When the CaHf0.75Sn0.25O3–Sr0.5Ca0.5Zr0.75Ti0.25O3 heterointerface (substrate: NdScO3(001)) is calculated with a dielectric-dependent hybrid+SOC (remark: this method failed a lab check: barrier for electrons), the CBO (second layer relative to the first layer) is -1.483 eV.
When tetragonal TaPd2Al (P4/mmm) (+1% biaxial strain in the (001) plane) is calculated with DFT-HSE06, the volume is 15.2 Å3/atom.
We ran DFT-r2SCAN on fluorite-type PtSn2 (at 300 K) (remark: metallic, and in good metals electrons carry most of the heat; the lattice part leaves out scattering by electrons, so may be too high) and found that its carrier thermal conductivity at 300 K according to the Wiedemann–Franz law is 63 W/mK, its lattice thermal conductivity κL is 3.5 W/mK, its isotope-pure lattice thermal conductivity (LTC) is 3.6 W/mK, its lattice thermal conductivity of a polycrystal with 100 nm grains is 2.7 W/mK, its lattice thermal diffusivity is 2.0 mm²/s, its ρc_v is 1.78 MJ/(m³ K) and its specific-heat-weighted anharmonic phonon linewidth in percent of frequency is 2.4.
When Ni (001) on top of baddeleyite-type ZrO2 (001) is calculated with r2SCAN+rVV10 (remark: this method failed a lab check: a work of adhesion's change between two substrates), the work of separation is 1.90 J/m^2, the work of adhesion (capped at twice the metal surface energy) is 1.90 J/m^2 and the contact angle θ is 110 deg. In experiments on Ni on ZrO2, the work of adhesion is 0.9 J/m² (liquid metal).
We ran DFT-r2SCAN on orthorhombic Li2MnH4 (Cmmm) and found that its computed VBM–CBM gap is 0.65 eV.
We ran r2SCAN+U on sarcopside-type Ni3(PO4)2 (P21/c) (at 600 K) and found that its median mean free path of heat carriers is 21 nm, its v_median of heat-carrying phonons is 3.5 km/s and its median heat-carrier lifetime is 5.0 ps.
When monoclinic Hf2Pd3Zn2 (C2/m) is calculated with DFT-r2SCAN, the 5d-projected local density of states at the Fermi level per eV per hafnium atom is 0.74, the 4d-projected local density of states at the Fermi level per eV per palladium atom is 0.17 and the 3d-projected local density of states at the Fermi level per eV per zinc atom is 0.006.
When orthorhombic Zr4Zn6Al3Sn3 (Fmmm) is calculated with DFT (LDA), the density of states N(E) averaged over approximately EF ± 0.4 eV is 0.308 states/eV per atom.